| compound | symmetry | method | result |
|---|---|---|---|
| Be2SbN3 | Cmc21 | HSE | cell volume V 230.0 Å³; number of formula units Z 4; volume per atom 9.584 Å³ |
| LiPd | P-6m2 | GGA-PBEsol | cell volume V 27.30 Å³; number of atoms in the cell 2 |
| Al₅N₂PAs₂ | R3m | PET-OMAD-S (machine-learned potential) | cell volume V (hexagonal axes) 506.4 Å³; number of atoms in the cell 30 |
| Mg4Pd3Au | R-3m | r²SCAN | cell volume V (hexagonal axes) 387.3 Å³; number of formula units Z 3; volume per atom 16.14 Å³ |
| gold gallium telluride (AuGaTe₂) | R3m | PET-OMat-S (machine-learned potential) | cell volume V (hexagonal axes, Z = 3) 382.8 Å³ |
| barium tantalum oxide (Ba₃Ta₄O₁₂) | P4/mmm | r²SCAN | cell volume V 264.5 Å³; number of formula units Z 1; volume per atom 13.92 Å³ |
| B₃Al₂As₄Sb | R3m | r²SCAN | cell volume V (hexagonal axes, 30 atoms) 546.4 Å³ |
| Pb2V2O5(SeO3)2 | P-1 | r2SCAN0 | cell volume V (Z = 2) 474.6 Å³; volume per atom 13.96 Å³ |
| hafnium zirconium titanium oxide (HfZrTi₂O₈) | I4̄ | GGA-PBEsol | cell volume V 252.7 Å³; number of atoms in the cell 24 |
| hexagonal K₃Sb | - | PET-MAD-S 1.6 (machine-learned potential) | cell volume V (8 atoms) 346.0 Å³; volume per atom 43.24 Å³ |
| Nb₁₆Sr₆NaCsO₃₂ | Pm | r²SCAN | cell volume V 779.5 Å³; number of atoms in the cell 56 |
| MgFe₄P₄O₁₆ | P1 | r2SCAN+U | cell volume V 338.5 Å³; number of formula units Z 1 |